Simulation summary

Calculations on Ba₃Rh₄Zn₄ in I4̄3m with r2SCAN yield a reflectance (450 nm) of 54 %, a reflectance (550 nm) of 54 %, a reflectance (633 nm) of 55 % and a reflectance (650 nm) of 57 %. With r2SCAN+rVV10, we obtain for Y₄AlSe₂ in Cmcm a reflectance (450 nm) of 41 %, a reflectance (550 nm) of 41 %, a reflectance (633 nm) of 44 % and a reflectance (650 nm) of 45 %. With r2SCAN, we obtain for Y₂Rh₄GaGe₃ in P4̄m2 a reflectance (450 nm) of 46 %, a reflectance (550 nm) of 49 %, a reflectance (633 nm) of 53 % and a reflectance (650 nm) of 53 %. Calculations on Zr₄InBi₂ in I4̄2d with r2SCAN yield a reflectance (450 nm) of 45 %, a reflectance (550 nm) of 45 %, a reflectance (633 nm) of 48 % and a reflectance (650 nm) of 49 %. With r2SCAN, we obtain for La₃Rh₂Ge₇ in Cmmm a reflectance (450 nm) of 51 %, a reflectance (550 nm) of 53 %, a reflectance (633 nm) of 55 % and a reflectance (650 nm) of 55 %. With r2SCAN, we obtain for Y₄Cu₂AuSb₈ in I4̄2m a reflectance (450 nm) of 50 %, a reflectance (550 nm) of 49 %, a reflectance (633 nm) of 48 % and a reflectance (650 nm) of 48 %. With r2SCAN, we obtain for CuAuZn₂ in I4/mmm a reflectance (450 nm) of 58 %, a reflectance (550 nm) of 60 %, a reflectance (633 nm) of 77 % and a reflectance (650 nm) of 82 %. Calculations on Ca2GaGe in Amm2 with r2SCAN yield a reflectance (450 nm) of 43 %, a reflectance (550 nm) of 45 %, a reflectance (633 nm) of 49 % and a reflectance (650 nm) of 48 %. Calculations on LaAuAl₂ in Cmcm with r2SCAN yield a reflectance (450 nm) of 59 %, a reflectance (550 nm) of 61 %, a reflectance (633 nm) of 57 % and a reflectance (650 nm) of 56 %. With r2SCAN, we obtain for Ni8RhS8 in Fm-3m a reflectance (450 nm) of 51 %, a reflectance (550 nm) of 57 %, a reflectance (633 nm) of 55 % and a reflectance (650 nm) of 54 %. Calculations on Ni₈RuS₈ in Fm3̄m with r2SCAN yield a reflectance (450 nm) of 58 %, a reflectance (550 nm) of 56 %, a reflectance (633 nm) of 56 % and a reflectance (650 nm) of 55 %. Calculations on β-BaZn2As2 in I4/mmm with r2SCAN yield a reflectance (450 nm) of 45 %, a reflectance (550 nm) of 40 %, a reflectance (633 nm) of 37 % and a reflectance (650 nm) of 36 %.